DFT results

1. AlFe5Ti4 [P4/mmm]: DFT (r2SCAN) Ti 3d contribution to N(E_F) in states per eV per Ti atom 0.097, Fe 3d contribution to N(E_F) in states per eV per Fe atom 0.21, Al 3p contribution to N(E_F) in states per eV per Al atom 0.13
2. GaW2C [R-3m]: r2SCAN-L N(E) within ~0.2 eV of E_F 0.752 states/eV per atom, ⟨v_F⟩ 3.494 10⁵ m/s
3. Ga2VTi [P4/mmm]: DFT (r2SCAN) ħω_p (intraband, unscreened) 3.87 eV, lowest of the three principal unscreened plasma energies 3.76 eV, lowest-energy plasmon 16.15 eV, α_s (opaque sample) 47 %, T_lum (film thickness 10 nm) 26 %, width of the energy range where the principal components of Re ε differ in sign 0.00 eV
4. CaS3O10 [P21/c], electrons: r2SCAN with spin–orbit coupling S at carrier concentration 1e+18 cm⁻³ and T = 300 K -482 uV/K, S at carrier concentration 1e+19 cm⁻³ and T = 300 K -286 uV/K, S at carrier concentration 1e+20 cm⁻³ and T = 300 K -113 uV/K, S at carrier concentration 1e+21 cm⁻³ and T = 300 K 1 uV/K
5. SrSn2As2(0001)/copper selenophosphate (010) interface: r2SCAN+rVV10 d_min (film–substrate) 2.69 Å, interfacial dipole -0.507 eV
6. MnSr2TeO6 [I4/m], (1 2 1) facet, terminated by half a layer of Te, with SrO beneath: r2SCAN+U magnetic moment within the atomic spheres of the uppermost Mn atoms 3.09 μB
7. Mo3NiB3 [Cmcm], Cr substituting for Mo (15-fold site), 1 in 18: DFT (r2SCAN) N(E) within ~0.4 eV of E_F 0.386 states/eV per atom
8. SrMg2(AsO4)2 [R-3]: DFT (r2SCAN) net magnetization 0.00 μ_B/atom
9. AlInAu2 [P2_1/m]: DFT (r2SCAN) product of resistivity and electron mean free path along the least favourable axis 19.4 ×10⁻¹⁶ Ω m²
10. SnIn4AgSe8 [R3m]: r2SCAN+rVV10 n(Ag 4d) per atom summed over filled states 9.8, band center ε_4d − E_F of occupied Ag states -4.22 eV, n(In 5s) per atom summed over filled states 1.0, band center ε_5s − E_F of occupied In states -6.86 eV, n(In 5p) per atom summed over filled states 1.6, n(Sn 5s) per atom summed over filled states 1.5
11. RhAlCdO4 [P4_122]: DFT (r2SCAN) n(Cd 4d) per atom summed over filled states 9.9, VBM-referenced center of mass of the occupied Cd 4d partial DOS -7.53 eV, n(Al 3p) per atom summed over filled states 0.6, VBM-referenced center of mass of the occupied Al 3p partial DOS -5.14 eV, n(Rh 4d) per atom summed over filled states 7.4, VBM-referenced center of mass of the occupied Rh 4d partial DOS -1.81 eV
12. Y2NiZn [Amm2]: DFT (r2SCAN) zz component of the Ni electric-field-gradient tensor in its principal axis system -3.78 ×10²¹ V/m², η_Q(Ni) 0.54, absolute value of eQV_zz/h at the nickel nucleus 14.8 MHz, highest nuclear quadrupole resonance frequency of nickel 7.76 MHz, zz component of the Zn electric-field-gradient tensor in its principal axis system 4.89 ×10²¹ V/m², η_Q(Zn) 0.94